DFT results

CsTaB2O6 (No. 31), F atom occupying an O lattice site (FO), crystallographic site 2a located at 0, 0.04, 0.38
functional: r²SCAN with HSE06 band edges
remark: further charges may be stable
number of unpaired electrons in the +1 charge state: 0.00
number of unpaired electrons in the 0 charge state: 1

moganite (SiO2), Si self-interstitial (Si_i)
functional: r²SCAN with HSE06 band edges
remark: further charges may be stable
number of unpaired electrons in the +4 charge state: 0.00
number of unpaired electrons in the +2 charge state: 0.00
number of unpaired electrons in the 0 charge state: 0.00
number of unpaired electrons in the -1 charge state: 1
number of unpaired electrons in the -2 charge state: 0.00

BaGeSi3O9 (P-6c2), Al on Ge's site
functional: r²SCAN with HSE06 band edges
remark: further charges may be stable
number of unpaired electrons in the 0 charge state: 1
number of unpaired electrons in the -1 charge state: 0.00

SrCa(CO3)2 (Pmc21), F on O's site, site 2b at 0.5 0.15 0.88
functional: r²SCAN with HSE06 band edges
number of unpaired electrons in the +1 charge state: 0.00
number of unpaired electrons in the 0 charge state: 1
number of unpaired electrons in the -1 charge state: 0.00

La3CuGeS7 (No. 173), Cu antisite on the La site (CuLa)
functional: r²SCAN with HSE06 band edges
number of unpaired electrons in the 0 charge state: 0.00
number of unpaired electrons in the -1 charge state: 1
number of unpaired electrons in the -2 charge state: 0.00

KSb (P21/c), Te on Sb's site, site 4e at 0.32 0.6 0.29
functional: r²SCAN+rVV10 with HSE06 band edges
number of unpaired electrons in the +1 charge state: 0.00
number of unpaired electrons in the 0 charge state: 1
number of unpaired electrons in the -1 charge state: 0.00

CaHfTi2O7 (No. 2), Nb atom occupying a Hf lattice site (NbHf), Wyck. 2i, x/a = 0.5, y/b = 0.76, z/c = 0.97
functional: r²SCAN with HSE06 band edges
number of unpaired electrons in the +1 charge state: 0.00
number of unpaired electrons in the 0 charge state: 1

BaSi6ON8 (No. 44), N antisite on the O site (NO)
functional: r²SCAN with HSE06 band edges
number of unpaired electrons in the 0 charge state: 1
number of unpaired electrons in the -1 charge state: 0.00

Rb2AgAs3Se6 (No. 14), Sn atom occupying an As lattice site (SnAs), site multiplicity 4, Wyckoff letter e, coordinates 0.34 0.54 0.37
functional: r²SCAN+rVV10 with HSE06 band edges
number of unpaired electrons in the +1 charge state: 0.00
number of unpaired electrons in the 0 charge state: 1
number of unpaired electrons in the -1 charge state: 0.00

ErMoO4Cl (No. 12), S atom occupying a Cl lattice site (SCl)
functional: r²SCAN with HSE06 band edges
number of unpaired electrons in the +3 charge state: 0.00
number of unpaired electrons in the +2 charge state: 1
number of unpaired electrons in the +1 charge state: 0.00
number of unpaired electrons in the 0 charge state: 1
number of unpaired electrons in the -1 charge state: 0.00

C16H13ClO2S (No. 2), H vacancy (VH), Wyck. 2i, x/a = 0.31, y/b = 0.93, z/c = 0.08
functional: r²SCAN+rVV10 with HSE06 band edges
remark: further charges may be stable
number of unpaired electrons in the 0 charge state: 1
number of unpaired electrons in the -1 charge state: 0.00

Rb2NaAl6F21 (No. 5), F vacancy (VF), 4c site (0.14, 0.72, 0.12)
functional: r²SCAN with HSE06 band edges
remark: By its imaginary polar vibration the perfect crystal would distort at 0 K, and these numbers are for the undistorted form
number of unpaired electrons in the +1 charge state: 0.00
number of unpaired electrons in the 0 charge state: 1
number of unpaired electrons in the -1 charge state: 0.00

SrLaSbTe (No. 160), C atom occupying a Sb lattice site (CSb)
functional: r²SCAN+rVV10 with HSE06 band edges
remark: further charges may be stable
number of unpaired electrons in the 0 charge state: 1
number of unpaired electrons in the -1 charge state: 0.00

Bi2O2(SO4) (No. 15), O self-interstitial (O_i)
functional: r²SCAN with HSE06 band edges
number of unpaired electrons in the +2 charge state: 2
number of unpaired electrons in the +1 charge state: 1
number of unpaired electrons in the 0 charge state: 0.00
number of unpaired electrons in the -2 charge state: 0.00

Nb3Sb2Te5 (No. 217), N atom occupying a Te lattice site (NTe), crystallographic site 12d, x/a = 0.25, y/b = 0.5, z/c = 0
functional: r²SCAN with HSE06 band edges
remark: further charges may be stable
number of unpaired electrons in the 0 charge state: 1
number of unpaired electrons in the -1 charge state: 0.00

Ta4Co5As5 (No. 82), As vacancy (VAs), 2c site (0, 0.5, 0.25)
functional: r²SCAN with HSE06 band edges
remark: further charges may be stable
number of unpaired electrons in the +1 charge state: 0.00
number of unpaired electrons in the 0 charge state: 1